First-principles data

DFT-HSE06 run on SrAg2SiSTe3 (space group Cm, no. 8) finished: mean distance from the Sr site to its 7 nearest neighbours = 3.511 Å